Within PET-MAD-S 1.6 (machine-learned potential), zincblende MgSe [F-43m] ((111) plane strained biaxially by +2.25%) is found to have an atomic volume of 27.1 Å³/atom.
VMn2Zn [P4/mmm] was studied in SevenNet-0 (machine-learned potential) (remark: doubtful: it relaxed to a cell whose proportions differ from the given one's by over 8%), where its atomic volume equals 12.6 Å³/atom.